vdW-DF predicts that rhombohedral strontium zinc oxide (SrZnO2) (space group R-3m) (remark: without LO-TO splitting) has an ω_max(Γ) of 708 1/cm.
DFT (r2SCAN) gives RhPd2PtSn2 (space group Pmc21) a modulus of rigidity (G) of 43.2 GPa, a Young's modulus E of 119 GPa, a negative ratio of transverse to axial strain of 0.38, a calculated density of 12.4 g cm⁻³, a bulk modulus of 158 GPa and an elastic anisotropy index Aᵁ of 0.43.